First-principles data

Crystal	Space group	Functional	Absorption cross section per unit volume of a small sphere in water from 400 to 700 nm [μm²/μm³]	Absorption cross section per unit volume of a small sphere in water from 700 to 1350 nm [μm²/μm³]
Ba2Pt3Sn4Ge	P-4m2	r²SCAN	22	5.1